Computed values

ordered YSb$_{0.75}$As$_{0.25}$ (Cmmm, No. 65) by r2SCAN+rVV10 → ΔE$_{hull}$ 24 meV per atom, crystal binding energy relative to isolated atoms 5.09 eV/atom, DOS(E$_{F}$) 0.11 per eV per atom, Sommerfeld parameter γ from the bare DOS at E$_{F}$ 0.52 mJ/(mol K²), crystal density 5.85 g/cc, spin-orbit-corrected formation energy per atom -1.489 eV/atom
Nb$_{4}$MnRu$_{3}$ intermetallic (P4/mmm, No. 123) by r²SCAN → ΔE$_{hull}$ 105 meV per atom, crystal binding energy relative to isolated atoms 6.16 eV/atom, DOS(E$_{F}$) 0.72 per eV per atom, Sommerfeld parameter γ from the bare DOS at E$_{F}$ 13.60 mJ/(mol K²), crystal density 9.83 g/cc
HfNbIr$_{6}$ intermetallic (P4/mmm, No. 123) by r²SCAN → ΔE$_{hull}$ 0.0 meV per atom, crystal binding energy relative to isolated atoms 7.72 eV/atom, DOS(E$_{F}$) 0.45 per eV per atom, Sommerfeld parameter γ from the bare DOS at E$_{F}$ 8.48 mJ/(mol K²), crystal density 19.64 g/cc, spin-orbit-corrected formation energy per atom -0.772 eV/atom
cesium protactinium oxide Cs$_{5}$PaO$_{6}$ (C2/m, No. 12) by r2SCAN+rVV10 → ΔE$_{hull}$ 51 meV per atom, crystal binding energy relative to isolated atoms 4.42 eV/atom, DOS(E$_{F}$) 0.55 per eV per atom, Sommerfeld parameter γ from the bare DOS at E$_{F}$ 15.6 mJ/(mol K²), crystal density 5.80 g/cc, spin-orbit-corrected formation energy per atom -2.144 eV/atom
SrIrGaAl$_{3}$ intermetallic (Pmma, No. 51) by r²SCAN → ΔE$_{hull}$ 86 meV per atom, crystal binding energy relative to isolated atoms 4.37 eV/atom, DOS(E$_{F}$) 0.27 per eV per atom, Sommerfeld parameter γ from the bare DOS at E$_{F}$ 3.84 mJ/(mol K²), crystal density 6.04 g/cc, spin-orbit-corrected formation energy per atom -0.613 eV/atom
scandium nitride Sc$_{6}$N$_{5}$ (C2/m, No. 12) by r²SCAN → ΔE$_{hull}$ 0.0 meV per atom, crystal binding energy relative to isolated atoms 6.38 eV/atom, DOS(E$_{F}$) 0.20 per eV per atom, Sommerfeld parameter γ from the bare DOS at E$_{F}$ 5.2 mJ/(mol K²), crystal density 4.09 g/cc
Ti4WC4N (R-3m) by r²SCAN → ΔE$_{hull}$ 51 meV per atom, crystal binding energy relative to isolated atoms 7.19 eV/atom, DOS(E$_{F}$) 0.33 per eV per atom, Sommerfeld parameter γ from the bare DOS at E$_{F}$ 7.7 mJ/(mol K²), crystal density 7.24 g/cc, spin-orbit-corrected formation energy per atom -0.992 eV/atom
Zr$_{2}$RhAl$_{3}$ intermetallic (R$\bar{3}$m, No. 166) by r²SCAN → ΔE$_{hull}$ 8 meV per atom, crystal binding energy relative to isolated atoms 5.38 eV/atom, DOS(E$_{F}$) 0.72 per eV per atom, Sommerfeld parameter γ from the bare DOS at E$_{F}$ 10.20 mJ/(mol K²), crystal density 5.94 g/cc
Ca2Ir3As4 (Fmmm) by r²SCAN → ΔE$_{hull}$ 121 meV per atom, crystal binding energy relative to isolated atoms 4.79 eV/atom, DOS(E$_{F}$) 0.54 per eV per atom, Sommerfeld parameter γ from the bare DOS at E$_{F}$ 11.52 mJ/(mol K²), crystal density 8.99 g/cc, spin-orbit-corrected formation energy per atom -0.659 eV/atom
La$_{5}$Cu$_{2}$Al intermetallic (I4/mcm, No. 140) by r²SCAN → ΔE$_{hull}$ 41 meV per atom, crystal binding energy relative to isolated atoms 4.05 eV/atom, DOS(E$_{F}$) 1.07 per eV per atom, Sommerfeld parameter γ from the bare DOS at E$_{F}$ 20.16 mJ/(mol K²), crystal density 6.17 g/cc
LiMoTcN3 (P21/m) by r²SCAN → ΔE$_{hull}$ 79 meV per atom, crystal binding energy relative to isolated atoms 5.17 eV/atom, DOS(E$_{F}$) 0.23 per eV per atom, Sommerfeld parameter γ from the bare DOS at E$_{F}$ 3.30 mJ/(mol K²), crystal density 6.74 g/cc
Y$_{4}$PdIn$_{3}$ intermetallic (P4/mmm, No. 123) by r²SCAN → ΔE$_{hull}$ 51 meV per atom, crystal binding energy relative to isolated atoms 4.16 eV/atom, DOS(E$_{F}$) 0.50 per eV per atom, Sommerfeld parameter γ from the bare DOS at E$_{F}$ 9.44 mJ/(mol K²), crystal density 6.63 g/cc
SrRh3P3 (C2/m) by r²SCAN → ΔE$_{hull}$ 72 meV per atom, crystal binding energy relative to isolated atoms 4.98 eV/atom, DOS(E$_{F}$) 0.37 per eV per atom, Sommerfeld parameter γ from the bare DOS at E$_{F}$ 6.09 mJ/(mol K²), crystal density 6.30 g/cc
Hf3Au2Zn4 (C2/m) by r²SCAN → ΔE$_{hull}$ 30 meV per atom, crystal binding energy relative to isolated atoms 3.91 eV/atom, DOS(E$_{F}$) 0.63 per eV per atom, Sommerfeld parameter γ from the bare DOS at E$_{F}$ 13.23 mJ/(mol K²), crystal density 12.86 g/cc, spin-orbit-corrected formation energy per atom -0.400 eV/atom
FePdAu (Cmcm) by r²SCAN → ΔE$_{hull}$ 61 meV per atom, crystal binding energy relative to isolated atoms 4.11 eV/atom, DOS(E$_{F}$) 0.69 per eV per atom, Sommerfeld parameter γ from the bare DOS at E$_{F}$ 4.86 mJ/(mol K²), crystal density 13.22 g/cc, spin-orbit-corrected formation energy per atom -0.060 eV/atom
CeAgAl$_{3}$ intermetallic (I4mm, No. 107) by r²SCAN → ΔE$_{hull}$ 0.0 meV per atom, crystal binding energy relative to isolated atoms 3.95 eV/atom, DOS(E$_{F}$) 0.29 per eV per atom, Sommerfeld parameter γ from the bare DOS at E$_{F}$ 3.45 mJ/(mol K²), crystal density 5.30 g/cc
LaRhPdSnAs (P4/nmm, No. 129) by r²SCAN → ΔE$_{hull}$ 58 meV per atom, crystal binding energy relative to isolated atoms 4.90 eV/atom, DOS(E$_{F}$) 0.47 per eV per atom, Sommerfeld parameter γ from the bare DOS at E$_{F}$ 5.55 mJ/(mol K²), crystal density 8.63 g/cc, spin-orbit-corrected formation energy per atom -0.973 eV/atom
Y$_{2}$IrGa intermetallic (P2$_{1}$/m, No. 11) by r²SCAN → ΔE$_{hull}$ 35 meV per atom, crystal binding energy relative to isolated atoms 5.37 eV/atom, DOS(E$_{F}$) 0.82 per eV per atom, Sommerfeld parameter γ from the bare DOS at E$_{F}$ 7.76 mJ/(mol K²), crystal density 8.10 g/cc, spin-orbit-corrected formation energy per atom -0.815 eV/atom
scandium manganese silicide ScMn$_{10}$Si$_{2}$ (Cmcm, No. 63) by r²SCAN → ΔE$_{hull}$ 49 meV per atom, crystal binding energy relative to isolated atoms 3.71 eV/atom, DOS(E$_{F}$) 0.74 per eV per atom, Sommerfeld parameter γ from the bare DOS at E$_{F}$ 22.9 mJ/(mol K²), crystal density 5.91 g/cc
MgAuZn$_{3}$ intermetallic (P2$_{1}$/m, No. 11) by r²SCAN → ΔE$_{hull}$ 45 meV per atom, crystal binding energy relative to isolated atoms 2.12 eV/atom, DOS(E$_{F}$) 0.32 per eV per atom, Sommerfeld parameter γ from the bare DOS at E$_{F}$ 3.80 mJ/(mol K²), crystal density 8.36 g/cc, spin-orbit-corrected formation energy per atom -0.219 eV/atom
nickel indium carbide Ni$_{6}$In$_{2}$C (Fm$\bar{3}$m, No. 225) by r²SCAN → ΔE$_{hull}$ 0.0 meV per atom, crystal binding energy relative to isolated atoms 4.59 eV/atom, DOS(E$_{F}$) 0.76 per eV per atom, Sommerfeld parameter γ from the bare DOS at E$_{F}$ 16.02 mJ/(mol K²), crystal density 9.28 g/cc
Hf5ZrN4 (C2/m) by r²SCAN → ΔE$_{hull}$ 76 meV per atom, crystal binding energy relative to isolated atoms 7.20 eV/atom, DOS(E$_{F}$) 0.42 per eV per atom, Sommerfeld parameter γ from the bare DOS at E$_{F}$ 10.0 mJ/(mol K²), crystal density 12.33 g/cc, spin-orbit-corrected formation energy per atom -1.534 eV/atom
Eu2SAt2 (R-3m) by r2SCAN+rVV10 → ΔE$_{hull}$ 45 meV per atom, DOS(E$_{F}$) 0.13 per eV per atom, Sommerfeld parameter γ from the bare DOS at E$_{F}$ 1.55 mJ/(mol K²), crystal density 6.98 g/cc, spin-orbit-corrected formation energy per atom -1.818 eV/atom
Ba$_{2}$Rh$_{2}$Ga intermetallic (R$\bar{3}$m, No. 166) by r2SCAN+rVV10 → ΔE$_{hull}$ 16 meV per atom, crystal binding energy relative to isolated atoms 4.28 eV/atom, DOS(E$_{F}$) 0.33 per eV per atom, Sommerfeld parameter γ from the bare DOS at E$_{F}$ 3.90 mJ/(mol K²), crystal density 5.88 g/cc
As$_{2}$Se$_{3}$ (P$\bar{3}$1c, No. 163) by r2SCAN+rVV10 → ΔE$_{hull}$ 120 meV per atom, crystal binding energy relative to isolated atoms 2.86 eV/atom, DOS(E$_{F}$) 0.02 per eV per atom, Sommerfeld parameter γ from the bare DOS at E$_{F}$ 0.30 mJ/(mol K²), crystal density 5.29 g/cc [lab value: As2Se3 (amorphous): density 4.56 g/cm³; As2Se3 (phase not stated): cohesive energy 2.93 eV per atom (heats of formation)]
PdCu$_{2}$Zn intermetallic (P4/mmm, No. 123) by r²SCAN → ΔE$_{hull}$ 24 meV per atom, crystal binding energy relative to isolated atoms 3.61 eV/atom, DOS(E$_{F}$) 0.20 per eV per atom, Sommerfeld parameter γ from the bare DOS at E$_{F}$ 1.88 mJ/(mol K²), crystal density 9.72 g/cc
cadmium fluoride Cd$_{3}$F$_{4}$ (Cmmm, No. 65) by r²SCAN → ΔE$_{hull}$ 50 meV per atom, crystal binding energy relative to isolated atoms 3.05 eV/atom, DOS(E$_{F}$) 0.05 per eV per atom, Sommerfeld parameter γ from the bare DOS at E$_{F}$ 0.77 mJ/(mol K²), crystal density 6.23 g/cc
chromium tin selenide CrSnSe$_{3}$ (R$\bar{3}$, No. 148) by r²SCAN → ΔE$_{hull}$ 87 meV per atom, crystal binding energy relative to isolated atoms 3.41 eV/atom, DOS(E$_{F}$) 0.39 per eV per atom, Sommerfeld parameter γ from the bare DOS at E$_{F}$ 4.60 mJ/(mol K²), crystal density 5.70 g/cc, spin-orbit-corrected formation energy per atom -0.545 eV/atom
Hf4Zr2In3N3 (C2/c) by r²SCAN → ΔE$_{hull}$ 0.0 meV per atom, crystal binding energy relative to isolated atoms 6.03 eV/atom, DOS(E$_{F}$) 0.36 per eV per atom, Sommerfeld parameter γ from the bare DOS at E$_{F}$ 10.2 mJ/(mol K²), crystal density 10.45 g/cc, spin-orbit-corrected formation energy per atom -1.169 eV/atom
SrFe3Ge2 (P63/mmc) by r²SCAN → ΔE$_{hull}$ 61 meV per atom, crystal binding energy relative to isolated atoms 4.16 eV/atom, DOS(E$_{F}$) 0.55 per eV per atom, Sommerfeld parameter γ from the bare DOS at E$_{F}$ 7.74 mJ/(mol K²), crystal density 6.26 g/cc
dysprosium rhodium carbide Dy$_{8}$Rh$_{5}$C$_{12}$ (C2/m, No. 12) by r²SCAN → ΔE$_{hull}$ 0.0 meV per atom, DOS(E$_{F}$) 0.20 per eV per atom, Sommerfeld parameter γ from the bare DOS at E$_{F}$ 12.0 mJ/(mol K²), crystal density 8.98 g/cc
Y$_{4}$CPSe$_{2}$ (P2/m, No. 10) by r²SCAN → ΔE$_{hull}$ 17 meV per atom, crystal binding energy relative to isolated atoms 5.78 eV/atom, DOS(E$_{F}$) 0.23 per eV per atom, Sommerfeld parameter γ from the bare DOS at E$_{F}$ 4.40 mJ/(mol K²), crystal density 5.28 g/cc